Calculated properties

Sc2Pt4ZnCd (Cmmm) by rSCAN (remark: doubtful: it includes the strain energy of another functional's geometry) -> mixing energy relative to ScPt$_2$Zn and ScPt$_2$Cd in the I4/mmm structure 8.834 meV per atom